Simulation summary

1. Ca2Ni (space group Cmcm, orthorhombic): r2SCAN ΔEf 0.0 eV/atom
2. LaAlIrO6 (space group P-31c): r2SCAN ΔEf -2.3 eV/atom